LaCu2BiO2Se2 in P4mm, +1% biaxial strain in the (100) plane / DFT-HSE06 / calculated smallest direct gap 0.963 eV / energy relative to the unstrained cell 1.606 meV/atom / mean in-plane stress, positive in tension 1.428 GPa
PS2 in C2/m / HSE06+D3 / calculated smallest direct gap 1.738 eV
InGa4P5 in Cm, on the lattice of InGa4As5 / revPBE0 / calculated smallest direct gap 2.038 eV
InGaSTe in Ima2, at 1.5 GPa / DFT-r2SCAN / calculated smallest direct gap 0.509 eV
barium strontium gallium fluoride (BaSrGa2F10) in Imm2 / DFT-HSE06 / calculated smallest direct gap 7.480 eV
indium gallium arsenide (InGaAs2) in I-42d / DFT-HSE06 / calculated smallest direct gap 0.770 eV [lab value: Ga0.5In0.5As (alloy, F-43m): band gap 0.72 eV (polycrystal, 300 K, direct, n = 5e16 to 2.5e18 cm-3, photoconductivity)]
titanium platinum selenide (TiPtSe4) in C2/m, nanosheet, 3 layers / HSE06+D3 / calculated smallest direct gap 1.370 eV
BaScSiF in P4/nmm / DFT-HSE06 / calculated smallest direct gap 1.417 eV
barium bismuth selenide (Ba3Bi2Se6) in R-3m / DFT-HSE06 / calculated smallest direct gap 0.998 eV
Al2NP in Pmn21, +3% biaxial strain in the (001) plane / GW (G₀W₀@r2SCAN) / calculated smallest direct gap 1.417 eV
MoCl6 in P-31m, at 2 GPa / r2SCAN+D3(BJ) / calculated smallest direct gap 1.027 eV
C4H12I4N2 in P-1 / DFT-PBEsol / calculated smallest direct gap 1.933 eV